{"formula": "cubic Rb₄Zn₆Ga₄SnSb₁₂", "sg": "I4̄3m", "case": "temperature: 600, bands: hse06, carriers: holes, doping: 19", "xc": "strained cells' stresses (r²SCAN)", "longitudinal modulus M passed to AMSET [GPa]": 48}
{"formula": "tetragonal SrSn₄Te₅", "sg": "I4", "case": "temperature: 600, bands: hse06, carriers: holes, doping: 19", "xc": "strained cells' stresses (r²SCAN+rVV10)", "longitudinal modulus M passed to AMSET [GPa]": 68}
{"formula": "rhombohedral TlBiSe₂", "sg": "R3̄m", "case": "temperature: 600, bands: hse06, carriers: electrons, doping: 19", "xc": "strained cells' stresses (r²SCAN+rVV10)", "longitudinal modulus M passed to AMSET [GPa]": 73}
{"formula": "tetragonal MgBeSn₂As₄", "sg": "I4̄", "xc": "strained cells' stresses (r²SCAN+rVV10)", "longitudinal modulus M passed to AMSET [GPa]": 106}
{"formula": "Cu4CdZnSn2S8", "sg": "P-42m", "xc": "strained cells' stresses (r²SCAN)", "longitudinal modulus M passed to AMSET [GPa]": 112}
{"formula": "AuAsTe", "sg": "C2/c", "case": "temperature: 300, bands: hse06, carriers: holes, doping: 19", "xc": "strained cells' stresses (r²SCAN+rVV10)", "longitudinal modulus M passed to AMSET [GPa]": 67}
{"formula": "monoclinic KNaAl₂Sb₈", "sg": "P2₁/m", "xc": "strained cells' stresses (r²SCAN+rVV10)", "longitudinal modulus M passed to AMSET [GPa]": 49}
{"formula": "rhombohedral Cs₂NaPt₃IrTe₆", "sg": "R3̄m", "case": "temperature: 300, bands: hse06, carriers: holes, doping: 19", "xc": "strained cells' stresses (r²SCAN+rVV10)", "longitudinal modulus M passed to AMSET [GPa]": 61}
{"formula": "HgAs2", "sg": "P43212", "xc": "strained cells' stresses (r²SCAN)", "longitudinal modulus M passed to AMSET [GPa]": 41}
{"formula": "hexagonal CsSnAs", "sg": "P6₃mc", "case": "temperature: 600, bands: hse06, carriers: holes, doping: 19", "xc": "strained cells' stresses (r²SCAN)", "longitudinal modulus M passed to AMSET [GPa]": 48}
{"formula": "cubic PtSnSe", "sg": "P2₁3", "xc": "strained cells' stresses (r²SCAN)", "longitudinal modulus M passed to AMSET [GPa]": 198}
{"formula": "monoclinic PbS₅", "sg": "P2₁/m", "case": "temperature: 300, bands: hse06, carriers: holes, doping: 19", "xc": "strained cells' stresses (r²SCAN+rVV10)", "longitudinal modulus M passed to AMSET [GPa]": 33}
{"formula": "GdFeO3-type BiRhO₃", "xc": "strained cells' stresses (r²SCAN)", "longitudinal modulus M passed to AMSET [GPa]": 284}
{"formula": "half-Heusler LiAlSi", "xc": "strained cells' stresses (r²SCAN)", "longitudinal modulus M passed to AMSET [GPa]": 150}